formula & space group & case & measured & functional & remark & result \\
\hline
Hf$_2$ZrVN$_4$ & P3m1, no. 156 & - & - & mBEEF & - & volume 10.8 Å³ per atom \\
K$_3$NS$_2$O$_6$·H$_2$O & P$\bar{1}$, no. 2 & - & - & r2SCAN & - & E_above_hull 92 meV per atom; E$_{coh}$ per atom 4.08 eV per atom; crystallographic density D$_x$ 2.46 g cm⁻³ \\
MnAlW$_2$O$_8$ & Pc, no. 7 & - & - & r2SCAN+U & - & d ln M/d ln V 0.16; modulus of hydrostatic compression 185 GPa \\
Ba$_3$In$_3$Ga & C2/m, no. 12 & - & - & r2SCAN & - & modulus of rigidity 14.5 GPa; modulus of elasticity 36.9 GPa; Poisson's ratio 0.27; crystallographic density D$_x$ 5.39 g cm⁻³; modulus of hydrostatic compression 26.5 GPa; Ranganathan–Ostoja-Starzewski anisotropy index 1.5 \\
R-3m MgAl2Se4(0001) on I41/a NbO2(101) & - & - & - & r2SCAN+rVV10 with HSE06 band edges & - & valence band offset (MgAl$_2$Se$_4$ relative to NbO$_2$) -1.04 eV; conduction band offset (MgAl$_2$Se$_4$ relative to NbO$_2$) -0.596 eV \\
CuAu-ordered CuInS2 & P-4m2 & Ge substituting for In, 1 in 8 & - & r2SCAN+rVV10 & - & M$_{tot}$ per cell 0.926 μ_B; highest spin moment of any atom 0.134 μ_B \\
Y2Zr5Ir3 & Cmc21 & - & - & r2SCAN & - & partial DOS of Y 4d states at E$_F$ per eV and Y atom 1.00; partial DOS of Zr 4d states at E$_F$ per eV and Zr atom 1.00; partial DOS of Ir 5d states at E$_F$ per eV and Ir atom 0.28 \\
P-4m2 InGaSb2(001) [zincblende (100)] on I-42d CuInTe2(001), fit 3 & - & - & - & r2SCAN+rVV10 with dielectric-dependent hybrid r2SCAN band edges & not checked against measurements & valence band offset (InGaSb$_2$ relative to CuInTe$_2$) 0.07 eV; conduction band offset (InGaSb$_2$ relative to CuInTe$_2$) -0.66 eV \\
Ba3Sc2O5Te & P4/mmm & at 300 K & - & r2SCAN & - & median mean free path of heat carriers 17 nm; median group velocity of heat-carrying phonons 2.5 km s⁻¹; median lifetime of heat-carrying phonons 9.1 ps \\
Rb$_2$TlPuO$_6$ & I4/mmm, no. 139 & - & - & r2SCAN shifted to the HSE06 gap & - & RI (long-wavelength limit) 2.12; ε$_{inf}$ 4.52; refractive index n (λ = 589 nm) 2.23; optical birefringence (λ → ∞) 0.032; Δn at 589 nm 0.067; reciprocal dispersive power 13 \\
PtPdTe$_3$S & P3m1, no. 156 & - & - & r2SCAN+D3(BJ) & without LO-TO splitting & maximum zone-center phonon frequency (no LO-TO splitting) 247 cm-1 \\
Cs$_4$BaAu$_6$ & R$\bar{3}$c, no. 167 & - & - & r2SCAN & - & formation enthalpy -0.38 eV per atom \\
Ga2SnTe & I-42d & - & - & AMSET without the carriers' screening of phonons (r2SCAN's bands fitted to HSE06's, with spin-orbit coupling) & - & hole mobility at 600 K (AMSET) 150 cm2/V·s; maximum p-type power factor at 600 K from AMSET 37.0 μW/(cm K²); Seebeck coefficient calculated with AMSET at 600 K and a hole concentration of 10¹⁹ cm⁻³ 336 uV/K; dimensionless figure of merit at 600 K, optimized over hole concentration, for an assumed phonon thermal conductivity 1.13; AMSET hole mobility along the second-best axis at 600 K 143 cm2/V·s; intrinsic hole–polar-phonon scattering rate at 600 K 23.4 per ps \\
TiSiO$_4$ & I$\bar{4}$, no. 82 & - & - & SevenNet-l3i5 (machine-learned potential) & - & lowest q = 0 optical phonon frequency ν$_{opt}$ (minus sign if imaginary) 28.74 cm-1 \\
CdZn4Se4Te & Imm2 & at 2 GPa & - & HSE06 & - & calculated energy gap 1.68 eV \\
Nb$_2$Ti$_3$V$_4$ & P$\bar{3}$m1, no. 164 & - & - & r2SCAN & - & mean density of states in a window of roughly ±0.2 eV centred on E$_F$ 1.197 states/eV per atom \\
In3Al2As4Sb & R3m & - & - & HSE03 & - & volume 27.5 Å³ per atom \\
ThIr$_5$ & P6/mmm, no. 191 & - & - & r2SCAN & - & formation enthalpy -0.46 eV per atom \\
α-W & - & - & bulk modulus = 311 GPa (bcc) & PBEsol & - & bulk modulus K 324 GPa \\
BiGaO$_2$S & P4mm, no. 99 & - & - & r2SCAN & - & Fröhlich polaron constant α of conduction electrons 1.14; conduction-band polaron binding energy 57 meV; electron polaron effective mass 0.39 mₑ; hole–LO-phonon Fröhlich coupling α$_h$ 1.94; polaron binding energy E$_p$ (holes) 98 meV; polaron mass for holes 1.2 mₑ \\
Y3VO6 & R-3 & at 600 K & - & r2SCAN+U & - & cubic anharmonic force as a percentage of the harmonic force at classical thermal displacements 20; 4ph percentage of the scattering rate of heat-carrying modes 5; coherence contribution to lattice thermal conductivity in percent 32 \\
ZrNi$_4$In & F$\bar{4}$3m, no. 216 & neutral Zr-site vacancy (VZr), at the Zr-rich extreme & - & r2SCAN & - & defect formation enthalpy ΔH$_f$ 2.24 eV \\
SrSnTe3 & Pnma & - & - & r2SCAN+rVV10 & - & occupied Te 5p band center relative to the Fermi level -2.23 eV \\
HfTi$_3$Ir$_4$GeSb$_3$ & P$\bar{4}$m2, no. 115 & - & - & r2SCAN & - & electrical resistivity of a square nanowire 8 nm wide at 300 K (r2SCAN) 206.9 μΩ-cm \\
largely disordered Zr$_3$Pt deposited on a-Al$_2$O$_3$ & - & - & - & r2SCAN & a learned potential made the glass & work function Φ of the detached electrode 3.336 eV; unrelaxed W$_{sep}$ 4.899 J m⁻² \\
SrMoN$_3$ & P1, no. 1 & Si atom occupying a N lattice site (SiN), 1a site at x = 0.65, y = 0.38, z = 0.68, in equilibrium with the competing phases the host would decompose into & - & r2SCAN with HSE06 band edges & - & defect formation energy E^f for a mid-gap Fermi level 3.31 eV \\
Y5AlS4 & I4/m & - & - & r2SCAN & - & spectral width of the indefinite-permittivity range 0.00 eV; mean ε2 over 800–2500 nm (interband only, no Drude term) 17 \\
In$_4$AsP$_3$ & Pm$\bar{3}$m, no. 221 & -2% [110] uniaxial strain & - & r2SCAN & - & lowest q = 0 optical phonon frequency ν$_{opt}$ (minus sign if imaginary) 44.09 cm-1 \\
perovskite NaOsO$_3$ & - & - & - & PBEsol & in its own antiferromagnetic order & net spin moment 0.00 μB/atom \\
Ni2TaAl & Fm-3m & (100) surface, ending in half a plane of Ni over TaAl & - & r2SCAN & - & scalar surface stress ½ Tr f (positive if tensile) 2.9 N/m \\
CaRh$_6$Bi$_4$ & P$\bar{6}$m2, no. 187 & - & - & r2SCAN & - & density of states at the Fermi level 0.50 per eV per atom \\
SrCaAl2 & Amm2 & - & - & r2SCAN & - & C11 89.4 GPa; C12 17.8 GPa; C13 16.0 GPa; C22 37.4 GPa; C23 27.9 GPa; C33 50.3 GPa \\